First-principles data

aluminum chromium sulfide Al3CrS6 (R3) by r2SCAN meta-GGA => vibrational free energy at 50 K 50 meV per atom, vibrational free energy at 100 K 49 meV per atom, vibrational free energy at 200 K 39 meV per atom, vibrational free energy at 298 K 20 meV per atom, vibrational free energy at 600 K -76 meV per atom, vibrational free energy at 1000 K -262 meV per atom
LiIO4 (P21/c) by r2SCAN meta-GGA => vibrational free energy at 50 K 68 meV per atom, vibrational free energy at 100 K 65 meV per atom, vibrational free energy at 200 K 52 meV per atom, vibrational free energy at 298 K 32 meV per atom, vibrational free energy at 600 K -65 meV per atom, vibrational free energy at 1000 K -249 meV per atom
magnesium indium tungsten oxide MgIn6WO12 (P-1) by r2SCAN+U => vibrational free energy at 50 K 62 meV per atom, vibrational free energy at 100 K 61 meV per atom, vibrational free energy at 200 K 51 meV per atom, vibrational free energy at 298 K 34 meV per atom, vibrational free energy at 600 K -55 meV per atom, vibrational free energy at 1000 K -229 meV per atom
PaPt5 intermetallic (F-43m) by r2SCAN meta-GGA => vibrational free energy at 50 K 18 meV per atom, vibrational free energy at 100 K 10 meV per atom, vibrational free energy at 200 K -20 meV per atom, vibrational free energy at 298 K -62 meV per atom, vibrational free energy at 600 K -235 meV per atom, vibrational free energy at 1000 K -524 meV per atom
Nb3Co2Si (Fd-3m) by r2SCAN meta-GGA => vibrational free energy at 50 K 38 meV per atom, vibrational free energy at 100 K 36 meV per atom, vibrational free energy at 200 K 21 meV per atom, vibrational free energy at 298 K -5 meV per atom, vibrational free energy at 600 K -123 meV per atom, vibrational free energy at 1000 K -339 meV per atom
CuCaGe2O6 (P21/c) by r2SCAN meta-GGA => vibrational free energy at 50 K 70 meV per atom, vibrational free energy at 100 K 69 meV per atom, vibrational free energy at 200 K 60 meV per atom, vibrational free energy at 298 K 44 meV per atom, vibrational free energy at 600 K -40 meV per atom, vibrational free energy at 1000 K -206 meV per atom
TlPO3 (P21/c) by r2SCAN meta-GGA => vibrational free energy at 50 K 78 meV per atom, vibrational free energy at 100 K 73 meV per atom, vibrational free energy at 200 K 56 meV per atom, vibrational free energy at 298 K 31 meV per atom, vibrational free energy at 600 K -78 meV per atom, vibrational free energy at 1000 K -274 meV per atom
MnH6S4O16 (P21/c) by r2SCAN+U+rVV10 => vibrational free energy at 50 K 142 meV per atom, vibrational free energy at 100 K 140 meV per atom, vibrational free energy at 200 K 131 meV per atom, vibrational free energy at 298 K 118 meV per atom, vibrational free energy at 600 K 51 meV per atom, vibrational free energy at 1000 K -82 meV per atom